- Na3TlY4Se2S6 in R-3m: r²SCAN total spin moment 0.00 μB/formula unit
- α-Fe2O3 in R-3c: PBE+U (remark: in its own antiferromagnetic order) magnetic moment 0.00 μB/formula unit
- NiCuSn2 in P-3m1: r²SCAN total spin moment 0.00 μB/formula unit
- Co5Al3 in Cmmm: SOGGA11 magnetic moment 3.34 μB per formula unit
- Ru2SiO6 in P-421m: r²SCAN magnetic moment per formula unit 0.00 μB
- NaMnTiS3 in P-1: r²SCAN net moment 0.00 μB per formula unit
- cubic Laves phase NpIr2: HSE12s total spin moment per formula unit 3.91 μB
- HoCr2Si2 in I4/mmm: r²SCAN (remark: 4f moments left out) magnetic moment 0.00 μB per formula unit
- NiMn2NbO8 in C2/c: PBE+U (remark: another spin order may be lower) net magnetic moment 7.00 μB per formula unit
- (H3O)Cl in R3m: r2SCAN+rVV10 magnetic moment 0.00 μB per formula unit
- ZnInAl3As4Se in P1: HSE06 net magnetic moment 0.00 μB/formula unit
- KInBr2 in P4/mmm: r²SCAN total spin moment 0.00 μB per formula unit